cubic CrF<sub>6</sub>K<sub>2</sub>Li [No. 225] by PBEsol, harmonic → PBEsol highest phonon frequency ω<sub>max</sub> 590 1/cm, largest imaginary phonon frequency from PBEsol (shown as negative, 0 if none) 0 1/cm, lowest Γ-point optical phonon frequency (PBEsol, negative if imaginary) 88 1/cm, harmonic C<sub>v</sub>(298 K) from PBEsol 216 J/(mol K)
orthorhombic Ce<sub>2</sub>HLiO<sub>3</sub> [No. 71] by PBEsol, harmonic → PBEsol highest phonon frequency ω<sub>max</sub> 1464 1/cm, largest imaginary phonon frequency from PBEsol (shown as negative, 0 if none) 0 1/cm, lowest Γ-point optical phonon frequency (PBEsol, negative if imaginary) 112 1/cm, harmonic C<sub>v</sub>(298 K) from PBEsol 130.2 J/(mol K)
rhombohedral S<sub>2</sub>SmTl [No. 166] by PBEsol, harmonic → PBEsol highest phonon frequency ω<sub>max</sub> 273 1/cm, largest imaginary phonon frequency from PBEsol (shown as negative, 0 if none) 0 1/cm, PBEsol frequency of the lowest zone-center optical mode (imaginary shown as negative) 45 1/cm, harmonic C<sub>v</sub>(298 K) from PBEsol 95.2 J/(mol K), average Tl vibrational frequency (PBEsol) 43 1/cm, PBEsol rms displacement of Tl along one axis at 298 K 0.150 Å
tetragonal ThZn<sub>4</sub> [No. 139] by PBEsol, harmonic → PBEsol highest phonon frequency ω<sub>max</sub> 249 1/cm, largest imaginary phonon frequency from PBEsol (shown as negative, 0 if none) 0 1/cm, lowest Γ-point optical phonon frequency (PBEsol, negative if imaginary) 67 1/cm, harmonic C<sub>v</sub>(298 K) from PBEsol 119.5 J/(mol K), average Zn vibrational frequency (PBEsol) 148 1/cm, PBEsol rms displacement of Zn along one axis at 298 K 0.107 Å